Calculated properties

Cm$_2$O$_2$Se (P$\bar{3}$m1, No. 164)
functional: r2SCAN meta-GGA
occupation number n_6d per Cm atom: 1.4
center of gravity of occupied Cm 6d states relative to the valence band edge E$_v$: -3.33 eV
occupation number n_5f per Cm atom: 7.1
center of gravity of occupied Cm 5f states relative to the valence band edge E$_v$: -1.81 eV
2p orbital population per O atom (occupied states): 4.8
centroid of the occupied O 2p PDOS (E$_{VBM}$ = 0): -3.39 eV

ZnCrP2O7 (P21/c)
functional: r2SCAN+U
2p orbital population per O atom (occupied states): 4.9
centroid of the occupied O 2p PDOS (E$_{VBM}$ = 0): -5.66 eV

Rb$_2$KCmF$_6$ (P2$_1$/c, No. 14)
functional: r2SCAN meta-GGA
4p orbital population per Rb atom (occupied states): 6.0
centroid of the occupied Rb 4p PDOS (E$_{VBM}$ = 0): -9.47 eV
3p orbital population per K atom (occupied states): 6.0
centroid of the occupied K 3p PDOS (E$_{VBM}$ = 0): -11.64 eV
occupation number n_6d per Cm atom: 1.0
center of gravity of occupied Cm 6d states relative to the valence band edge E$_v$: -3.75 eV

C$_{10}$H$_6$Br$_4$Cl$_2$HgN$_2$ (P$\bar{4}$b2, No. 117)
functional: r2SCAN+rVV10
5d orbital population per Hg atom (occupied states): 10
centroid of the occupied Hg 5d PDOS (E$_{VBM}$ = 0): -4.88 eV
2p orbital population per C atom (occupied states): 2.7
centroid of the occupied C 2p PDOS (E$_{VBM}$ = 0): -5.23 eV
2p orbital population per N atom (occupied states): 3.5
centroid of the occupied N 2p PDOS (E$_{VBM}$ = 0): -4.45 eV